DFT results

PBEsol run on TaNbMo2 (Pmmm) finished: unit cell volume = 65.21 Å³, number of formula units Z = 1
vdW-DF-cx run on Al3P2Bi (P-4m2) finished: unit cell volume (12 atoms) = 292.3 Å³